Within PBEsol, Nb₃TaCN₃ (P3m1) is found to have a lowest optical phonon at the zone centre (negative if imaginary) of 53.20 cm⁻¹.
La2Pd6Sn (P-3m1) was studied in r2SCAN, where its volume equals 20.0 Å³ per atom.